Computed values

Crystal & Space group & Theory & Result \\
\hline
Hf₅FeSb₃ & P6̄2m & DFT (r2SCAN) & sizes of spin moments (with spin-orbit coupling, Fe) 2.16 μB \\
NbRhZn & P6₃/mmc & DFT (r2SCAN) & unscreened plasma energy of free electrons 5.80 eV; least unscreened plasma energy over polarisations 5.24 eV; lowest plasmon 14.37 eV; sunlight absorbed by an opaque piece 37 %; daylight through a 10 nm film 14 %; width of hyperbolic range 0.00 eV \\
CdTcO₄ & C2/c & DFT (r2SCAN) & volume 12.2 Å³ per atom \\
BaPd2InSn & P4/nmm & DFT (r2SCAN) & energy of formation -0.72 eV per atom \\